With r2SCAN, we obtain for Rb2NaRh3F12 (R-3m, rhombohedral) a field gradient Vzz (Rb) of -0.23 ×10²¹ V/m², a field gradient's asymmetry (Rb) of 0.00, a quadrupole coupling size (Rb) of 0.753 MHz, a highest NQR line (Rb) of 0.376 MHz, a field gradient Vzz (Na) of 0.73 ×10²¹ V/m² and a field gradient's asymmetry (Na) of 0.00. Calculations on C8H9NO6 (P-1, triclinic) with r2SCAN+rVV10 yield a field gradient Vzz (N) of -3.17 ×10²¹ V/m², a field gradient's asymmetry (N) of 0.87, a quadrupole coupling size (N) of 1.56 MHz and a highest NQR line (N) of 1.52 MHz. With r2SCAN, we obtain for Y3CuGeS7 (P63) a field gradient Vzz (Y) of -5.42 ×10²¹ V/m², a field gradient's asymmetry (Y) of 0.67, a field gradient Vzz (Cu) of 9.16 ×10²¹ V/m², a field gradient's asymmetry (Cu) of 0.00, a quadrupole coupling size (Cu) of 48.7 MHz and a highest NQR line (Cu) of 24.4 MHz. Calculations on ordered Cs1.5Rb0.5MgBr4 (P-3m1, trigonal) with r2SCAN+rVV10 yield a field gradient Vzz (Rb) of -3.44 ×10²¹ V/m², a field gradient's asymmetry (Rb) of 0.00, a quadrupole coupling size (Rb) of 11.1 MHz, a highest NQR line (Rb) of 5.56 MHz, a field gradient Vzz (Mg) of -1.08 ×10²¹ V/m² and a field gradient's asymmetry (Mg) of 0.00. With r2SCAN, we obtain for V3W3Al (P-1, triclinic) a field gradient Vzz (Al) of -0.23 ×10²¹ V/m², a field gradient's asymmetry (Al) of 0.67, a quadrupole coupling size (Al) of 0.825 MHz and a highest NQR line (Al) of 0.231 MHz. Calculations on Ba2Pd4Sn3As (P-4m2) with r2SCAN yield a field gradient Vzz (Ba) of 1.35 ×10²¹ V/m², a field gradient's asymmetry (Ba) of 0.98, a quadrupole coupling size (Ba) of 7.68 MHz, a highest NQR line (Ba) of 4.41 MHz, a field gradient Vzz (As) of -12.2 ×10²¹ V/m² and a field gradient's asymmetry (As) of 0.00. With r2SCAN+rVV10, we obtain for ordered MnTe1.5Se0.5 (Pm, monoclinic) a field gradient Vzz (Se) of 1.04 ×10²¹ V/m² and a field gradient's asymmetry (Se) of 0.38. With r2SCAN+rVV10, we obtain for Bi2SnS4 (Pnma, orthorhombic) a field gradient Vzz (Sn) of -11.8 ×10²¹ V/m² and a field gradient's asymmetry (Sn) of 0.01. Calculations on TiPd3In (C2/c, monoclinic) with r2SCAN yield a field gradient Vzz (Ti) of 0.88 ×10²¹ V/m², a field gradient's asymmetry (Ti) of 0.86, a quadrupole coupling size (Ti) of 5.25 MHz, a highest NQR line (Ti) of 1.04 MHz, a field gradient Vzz (In) of 2.24 ×10²¹ V/m² and a field gradient's asymmetry (In) of 0.73. With r2SCAN+rVV10, we obtain for Sc5SnBi4 (I4/m, tetragonal) a field gradient Vzz (Sn) of 2.09 ×10²¹ V/m², a field gradient's asymmetry (Sn) of 0.00, a field gradient Vzz (Bi) of 1.71 ×10²¹ V/m², a field gradient's asymmetry (Bi) of 0.17, a quadrupole coupling size (Bi) of 17.5 MHz and a highest NQR line (Bi) of 2.91 MHz. Calculations on Y2Fe (I4/mmm, tetragonal) with r2SCAN+rVV10 yield a field gradient Vzz (Y) of -3.18 ×10²¹ V/m², a field gradient's asymmetry (Y) of 0.00, a field gradient Vzz (Fe) of -5.87 ×10²¹ V/m² and a field gradient's asymmetry (Fe) of 0.00. With r2SCAN, we obtain for ErTiSi (P4/nmm, tetragonal) a field gradient Vzz (Ti) of -0.86 ×10²¹ V/m², a field gradient's asymmetry (Ti) of 0.00, a quadrupole coupling size (Ti) of 5.15 MHz, a highest NQR line (Ti) of 1.10 MHz, a field gradient Vzz (Si) of 0.35 ×10²¹ V/m² and a field gradient's asymmetry (Si) of 0.00. With r2SCAN, we obtain for Ti2CoGe2 (C2/m, monoclinic) a field gradient Vzz (Co) of -3.56 ×10²¹ V/m², a field gradient's asymmetry (Co) of 0.48, a quadrupole coupling size (Co) of 36.2 MHz and a highest NQR line (Co) of 7.57 MHz. Calculations on La2Rh4Sb3Te (P-4m2, tetragonal) with r2SCAN yield a field gradient Vzz (La) of -2.13 ×10²¹ V/m², a field gradient's asymmetry (La) of 0.35, a quadrupole coupling size (La) of 10.6 MHz, a highest NQR line (La) of 2.25 MHz, a field gradient Vzz (Te) of -12.8 ×10²¹ V/m² and a field gradient's asymmetry (Te) of 0.00. With r2SCAN+rVV10, we obtain for Rb3CeSc2S6 (C2/m, monoclinic) a field gradient Vzz (Sc) of 0.58 ×10²¹ V/m², a field gradient's asymmetry (Sc) of 0.14, a quadrupole coupling size (Sc) of 3.10 MHz and a highest NQR line (Sc) of 0.663 MHz. Calculations on Sc3RhPt2Ga3 (P-62m, hexagonal) with r2SCAN yield a field gradient Vzz (Sc) of 1.54 ×10²¹ V/m², a field gradient's asymmetry (Sc) of 0.75, a quadrupole coupling size (Sc) of 8.18 MHz, a highest NQR line (Sc) of 1.65 MHz, a field gradient Vzz (Rh) of 8.87 ×10²¹ V/m² and a field gradient's asymmetry (Rh) of 0.00. With r2SCAN+rVV10, we obtain for C15H15MnN4O5 (P-1, triclinic) a field gradient Vzz (Mn) of 3.30 ×10²¹ V/m², a field gradient's asymmetry (Mn) of 0.30, a quadrupole coupling size (Mn) of 26.3 MHz and a highest NQR line (Mn) of 7.77 MHz. With r2SCAN+rVV10, we obtain for C13H18Cl2FeN4O (P1, triclinic) a field gradient Vzz (Fe) of 17.5 ×10²¹ V/m², a field gradient's asymmetry (Fe) of 0.09, a field gradient Vzz (O) of -11.7 ×10²¹ V/m², a field gradient's asymmetry (O) of 0.75, a quadrupole coupling size (O) of 7.25 MHz and a highest NQR line (O) of 2.00 MHz. Calculations on LiBaVF6 (C2, monoclinic) with r2SCAN+U yield a field gradient Vzz (Li) of 0.029 ×10²¹ V/m², a field gradient's asymmetry (Li) of 0.82, a quadrupole coupling size (Li) of 0.028 MHz, a highest NQR line (Li) of 0.016 MHz, a field gradient Vzz (Ba) of -8.23 ×10²¹ V/m² and a field gradient's asymmetry (Ba) of 0.12. With r2SCAN, we obtain for Zr4AgC3 (P63/mmc) a field gradient Vzz (Ag) of -7.50 ×10²¹ V/m² and a field gradient's asymmetry (Ag) of 0.00. Calculations on La6Zn5In (Cmmm, orthorhombic) with r2SCAN yield a field gradient Vzz (In) of -1.13 ×10²¹ V/m², a field gradient's asymmetry (In) of 0.24, a quadrupole coupling size (In) of 21.1 MHz and a highest NQR line (In) of 3.50 MHz. Calculations on zinc thioaluminate (ZnAl2S4) (P-42m, tetragonal) with r2SCAN yield a field gradient Vzz (Zn) of -1.61 ×10²¹ V/m², a field gradient's asymmetry (Zn) of 0.00, a quadrupole coupling size (Zn) of 4.74 MHz, a highest NQR line (Zn) of 1.42 MHz, a field gradient Vzz (Al) of 0.35 ×10²¹ V/m² and a field gradient's asymmetry (Al) of 0.17. With r2SCAN+rVV10, we obtain for CaLaRh (R-3m, rhombohedral) a field gradient Vzz (Ca) of 0.72 ×10²¹ V/m², a field gradient's asymmetry (Ca) of 0.00, a quadrupole coupling size (Ca) of 0.714 MHz, a highest NQR line (Ca) of 0.153 MHz, a field gradient Vzz (La) of 2.44 ×10²¹ V/m² and a field gradient's asymmetry (La) of 0.00. Calculations on VSb3(PO4)6 (R3, rhombohedral) with r2SCAN+U yield a field gradient Vzz (V) of 8.30 ×10²¹ V/m², a field gradient's asymmetry (V) of 0.00, a quadrupole coupling size (V) of 10.4 MHz and a highest NQR line (V) of 2.24 MHz. With r2SCAN, we obtain for YPd2Al5 (Immm, orthorhombic) a field gradient Vzz (Y) of 8.11 ×10²¹ V/m², a field gradient's asymmetry (Y) of 0.01, a field gradient Vzz (Pd) of 2.02 ×10²¹ V/m², a field gradient's asymmetry (Pd) of 0.97, a quadrupole coupling size (Pd) of 32.3 MHz and a highest NQR line (Pd) of 8.59 MHz. With r2SCAN, we obtain for Ca2Pd4AgSn3 (P-4m2) a field gradient Vzz (Ca) of 0.96 ×10²¹ V/m², a field gradient's asymmetry (Ca) of 0.17, a quadrupole coupling size (Ca) of 0.951 MHz, a highest NQR line (Ca) of 0.203 MHz, a field gradient Vzz (Ag) of 1.97 ×10²¹ V/m² and a field gradient's asymmetry (Ag) of 0.00. Calculations on Ca2TiIr3Ge4 (P-4m2, tetragonal) with r2SCAN yield a field gradient Vzz (Ca) of 0.86 ×10²¹ V/m², a field gradient's asymmetry (Ca) of 0.34, a quadrupole coupling size (Ca) of 0.844 MHz, a highest NQR line (Ca) of 0.179 MHz, a field gradient Vzz (Ti) of 3.02 ×10²¹ V/m² and a field gradient's asymmetry (Ti) of 0.00. Calculations on YRu2As2 (I4/mmm) with r2SCAN yield a field gradient Vzz (As) of 9.39 ×10²¹ V/m², a field gradient's asymmetry (As) of 0.00, a quadrupole coupling size (As) of 70.6 MHz and a highest NQR line (As) of 35.3 MHz. With r2SCAN, we obtain for uranium rhodium germanium (URhGe) (Pnma, orthorhombic) a field gradient Vzz (Rh) of 10.9 ×10²¹ V/m², a field gradient's asymmetry (Rh) of 0.32, a field gradient Vzz (Ge) of 6.92 ×10²¹ V/m², a field gradient's asymmetry (Ge) of 0.00, a quadrupole coupling size (Ge) of 32.8 MHz and a highest NQR line (Ge) of 5.47 MHz. With r2SCAN+rVV10, we obtain for KTl2BSe3 (P21/m) a field gradient Vzz (B) of 2.10 ×10²¹ V/m², a field gradient's asymmetry (B) of 0.11, a quadrupole coupling size (B) of 2.06 MHz and a highest NQR line (B) of 1.03 MHz. With r2SCAN, we obtain for MgPt2Zn (P4/mmm) a field gradient Vzz (Mg) of -0.92 ×10²¹ V/m², a field gradient's asymmetry (Mg) of 0.00, a quadrupole coupling size (Mg) of 4.41 MHz, a highest NQR line (Mg) of 1.32 MHz, a field gradient Vzz (Zn) of -1.64 ×10²¹ V/m² and a field gradient's asymmetry (Zn) of 0.00. Calculations on Ag2Cl13 (P-1, triclinic) with r2SCAN+rVV10 yield a field gradient Vzz (Ag) of -5.51 ×10²¹ V/m² and a field gradient's asymmetry (Ag) of 0.39.